Calculated properties

| Formula | Symmetry | Theory | Remark | Result |
|---|---|---|---|---|
| GaS (gallium(II) sulfide) | #225 | r²SCAN+rVV10 | - | volume of the unit cell 140.3 Å³; number of formula units Z 4 |
| spinel cobalt manganite | - | HSE06 | - | volume of the unit cell (28 atoms) 303.2 Å³ |
| rock-salt manganese monoxide | - | PET-OMat-S (machine-learned potential) | not the ground state | volume of the unit cell 92.03 Å³; number of formula units Z 4 |
| Co2AsSb | Cm | SevenNet-0 (machine-learned potential) | - | volume of the unit cell 371.6 Å³; number of atoms in the cell 24 |
| ordered CuIn$_{0.5}$Ga$_{0.0625}$Al$_{0.4375}$SeS | #1 | r²SCANh | - | volume of the unit cell (64 atoms) 1365 Å³ |
| La2In3Si | Pmm2 | r2SCAN | - | volume of the unit cell (Z = 1) 165.1 Å³ |
| Rb$_{2}$CaZn$_{2}$Se$_{3}$S | #8 | PBEsol | - | volume of the unit cell 476.8 Å³; number of formula units Z 2 |
| Ni$_{2}$CuIn$_{4}$ intermetallic | #139 | AM05 | - | volume of the unit cell 241.9 Å³; number of atoms in the cell 14 |
| SnCSi | #156 | SevenNet-0 (machine-learned potential) | - | volume of the unit cell 104.0 Å³; number of formula units Z 2 |
| calcium zinc oxide (CaZn$_{2}$O$_{3}$) | #71 | SevenNet-0 (machine-learned potential) | - | volume of the unit cell (Z = 2) 142.4 Å³ |
| CaAl$_{2}$O(BO$_{3}$)$_{2}$ | #167 | r2SCAN | - | volume of the unit cell (hexagonal axes, Z = 6) 939.6 Å³ |
| SrCuSi | P63/mmc | r2SCAN | - | volume of the unit cell (6 atoms) 135.8 Å³; volume per atom 22.64 Å³ |
| barium arsenide (Ba$_{2}$As) | #139 | r2SCAN | - | volume of the unit cell 457.4 Å³; number of formula units Z 4 |
| In3Pt2 | C2/m | PBEsol | - | volume of the unit cell (10 atoms) 198.1 Å³ |
| HfZrSbAs | #187 | PBEsol | - | volume of the unit cell 171.1 Å³; number of formula units Z 2; volume per atom 21.39 Å³ |
| BaRh2Cu | R-3m | MS-PBEl | - | volume of the unit cell (hexagonal axes, Z = 3) 274.6 Å³ |
| cerium bismuth oxide (Ce$_{2}$BiO$_{6}$) | #139 | r²SCAN+rVV10 | - | volume of the unit cell (18 atoms) 239.8 Å³; volume per atom 13.32 Å³ |
| Zr$_{2}$Ni$_{2}$Au intermetallic | #127 | r2SCAN | - | volume of the unit cell 162.4 Å³; number of atoms in the cell 10 |
| Co$_{3}$Ni$_{2}$Ag$_{3}$ intermetallic | #65 | EAM (force field) | - | volume of the unit cell 218.6 Å³; number of formula units Z 2 |
| Ge2ZnO3 | P21/m | r²SCAN+rVV10 | - | volume of the unit cell (Z = 2) 169.9 Å³ |
| layered perovskite Ca$_{3}$Ti$_{2}$O$_{7}$ | - | PBEsol | - | volume of the unit cell (Z = 4) 565.0 Å³ |
| Nb$_{2}$VCu intermetallic | #40 | PBEsol | - | volume of the unit cell (Z = 4) 240.8 Å³ |
| WO$_{3}$ (tungsten(VI) oxide) | #57 | HSE06 | - | volume of the unit cell 443.8 Å³; number of formula units Z 8 |
| lead scandium bismuth oxide (Pb$_{2}$ScBiO$_{6}$) | #148 | SevenNet-l3i5+D3(BJ) (machine-learned potential) | - | volume of the unit cell (hexagonal axes) 428.1 Å³; number of atoms in the cell 30 |